First-principles data

Compound, Symmetry, System, Functional, Remark, Result
ZnO/Mg0.25Zn0.75O on GaN(10−10), -, -, HSE06 + spin-orbit coupling, this method failed a lab check: barrier for holes, VBM of ZnO relative to Mg0.25Zn0.75O 0.234 eV
orthorhombic Ag2GeS3, "Cmc21, orthorhombic", Sb incorporated on the Ge sublattice (SbGe), r²SCAN with HSE06 band edges, -, ZPL (h⁺ capture at q = -1) 1.00 eV
tetragonal C5Mn4, "I4/m, tetragonal", -, PBEsol, -, lowest zone-centre optic mode frequency (negative when imaginary) -86.14 cm-1
monoclinic C4SiTi2W, "Pm, monoclinic", -, PBEsol, -, atomic volume 12.2 Å3/atom